Computed values

We ran r2SCAN+U+rVV10 on Cu2SO4 (I41/a) and found that its unit cell volume (28 atoms) is 393.1 Å³ and its volume per atom is 14.04 Å³.